Compound & Symmetry & Case & Method & Result \\
\hline
Cr4GeTe8 & F-43m & (110) surface, ending in CrTe2 over Cr2GeTe4 & r²SCAN+rVV10 & perpendicular relaxation of the outermost tellurium atoms away from the slab's central plane 0.09 Å; perpendicular relaxation of the outermost chromium atoms away from the slab's central plane -1.38 Å \\
Ba$_2$GeTe$_2$Se$_2$ & P2$_1$/m & (001) surface plane, terminated by Ba over Te & r²SCAN+rVV10 & perpendicular relaxation of the outermost barium atoms away from the slab's central plane -0.38 Å \\
L10 PtZn & P4/mmm & (001) surface, ending in half a plane of Zn over Pt & r²SCAN & perpendicular relaxation of the outermost zinc atoms away from the slab's central plane -0.32 Å \\
Fe2VSn & Fm-3m & (110) surface, ending in Fe2VSn over Fe2VSn & r²SCAN & perpendicular relaxation of the outermost iron atoms away from the slab's central plane 0.00 Å; perpendicular relaxation of the outermost vanadium atoms away from the slab's central plane -0.22 Å; perpendicular relaxation of the outermost tin atoms away from the slab's central plane 0.26 Å \\